MnAl2 (P4/mmm, No. 123) was studied in v2-sregTM (remark: other calculations of this phase find no net moment), where its total magnetic moment equals 1.53 μB per formula unit.

CuHgTaTe4 (I-4) was studied in r2SCAN+rVV10, where its magnetic moment equals 0.00 μB/formula unit.

Within r2SCAN+rVV10, SrNH (Pnma) is found to have a net magnetic moment of 0.00 μB per formula unit.

Fe2BiSbO8 (Immm, No. 71) was studied in DFT-PBEsol, where its net magnetic moment equals 0.00 μB/formula unit.

Within r2SCAN+rVV10, NaPbNbTcO6 (P1, No. 1) is found to have a total magnetic moment per formula unit of 0.00 μB.

Within DFT-r2SCAN, Mn4TiS8 (R-3m, No. 166) is found to have a total spin moment per formula unit of 6.00 μB.

HfZn (Pm-3m, No. 221) was studied in DFT-r2SCAN, where its net moment per formula unit equals 0.00 μB.

Ca2CrO3Br (P4/nmm) was studied in HSE06+D3(BJ) (remark: not the ground state), where its magnetic moment equals 3.00 μB per formula unit.

Within DFT-r2SCAN, PdGe2Te4 (R-3m, No. 166) is found to have a magnetic moment of 0.00 μB/formula unit.

Within r2SCANh, spinel Y2CdS4 is found to have a total magnetic moment of 0.00 μB/formula unit.

Within DFT-r2SCAN, HfTi4B4C3 (P-3m1, No. 164) is found to have a total magnetic moment of 0.00 μB/formula unit.

Tc5CoIr2 (Amm2) was studied in DFT-r2SCAN, where its total spin moment per formula unit equals 0.00 μB.

Tl3UBr6 (P21/c) was studied in r2SCAN+U, where its magnetic moment per formula unit equals 3.0 μB.

Within DFT-PBEsol, cubic quadruple perovskite SrMn7O12 is found to have a total spin moment of 26.78 μB/formula unit.

Within r2SCAN+rVV10, La3Bi5O8I8 (P4mm, No. 99) is found to have a magnetic moment of 0.00 μB/formula unit.

Within PBE+U, Gd6Pd7Au (R-3, No. 148) (remark: another spin order may be lower) is found to have a total spin moment per formula unit of 43.5 μB.

Within r2SCAN+U, Fe2Ti2O7 (C2/m, No. 12) is found to have a net magnetic moment of 0.00 μB per formula unit.

Within r2SCAN+rVV10, HfZrSe3S3 (Pm, No. 6) is found to have a net moment per formula unit of 0.00 μB.

Na2MgCdP2 (Ibam, No. 72) was studied in r2SCAN+rVV10, where its magnetic moment per formula unit equals 0.00 μB.

Ba9In4 (I4/m, No. 87) was studied in r2SCAN+rVV10 (remark: the magnetic order is undecided), where its magnetic moment equals 0.32 μB/formula unit.

Within HSEsol, CuAlSnSe4 (I-4, No. 82) is found to have a magnetic moment per formula unit of 0.00 μB.

MnPtCu2 (P4/mmm, No. 123) was studied in DFT-r2SCAN, where its net magnetic moment equals 4.67 μB/formula unit.

Within DFT-PBEsol, PbNb2O6 (Pbcn, No. 60) is found to have a net magnetic moment of 0.00 μB/formula unit.

Within DFT-PBEsol, Cs2HgCdF6 (Fm-3m, No. 225) is found to have a total magnetic moment per formula unit of 0.00 μB.

SbNOF6 (R3, No. 146) was studied in DFT-r2SCAN, where its magnetic moment equals 0.00 μB/formula unit.

AuNb4Te8 (R-3m, No. 166) was studied in r2SCAN+rVV10, where its magnetic moment equals 1.15 μB/formula unit.

Within r2SCAN+rVV10, Ca3Bi2 (Cmc2_1, No. 36) is found to have a net moment per formula unit of 0.00 μB.

Fe13Zn3 (Amm2, No. 38) was studied in DFT-r2SCAN, where its total magnetic moment equals 34.12 μB per formula unit.

Y2S3 (Pnma, No. 62) was studied in HSE06+D3, where its net moment equals 0.00 μB/formula unit.

RbFeCr2O8 (C2/m, No. 12) was studied in r2SCAN+U, where its total magnetic moment per formula unit equals 0.00 μB.

LaRe3B2 (P6/mmm, No. 191) was studied in DFT-r2SCAN, where its total spin moment per formula unit equals 0.00 μB.

Ba4MnTiO8 (Cmmm, No. 65) was studied in r2SCAN+U, where its net magnetic moment equals 0.00 μB per formula unit.